ZnMgO2 [P3m1] by PET-OMat-S (machine-learned potential) => unit cell volume 49.23 Å³, number of atoms in the cell 4, volume per atom 12.31 Å³
MgK2Se2 [Ibam] by r2SCAN+rVV10 => unit cell volume 607.6 Å³, number of formula units Z 4
lithium sulfocyanate [Pnma] by r2SCAN+rVV10 => unit cell volume 233.8 Å³, number of atoms in the cell 16
NiAs-type platinum monobismuthide by LDA => unit cell volume 89.77 Å³, number of atoms in the cell 4